crystal & space group & case & functional & result \\
\hline
Au$_{2}$BiCu$_{2}$Sn & Cmmm & - & DFT-r2SCAN & DOS near E$_{F}$ (about ±0.4 eV) 0.335 states/eV per atom \\
Sr3Ga4 & Immm & (011) surface, ending in Sr over Sr and Ga and, on the other side, ending in Sr over Ga & DFT-r2SCAN & surface energy averaged over both terminations 0.82 J m-2; mean surface stress (f$_{xx}$ + f$_{yy}$)/2 (tension positive) 0.1 N/m \\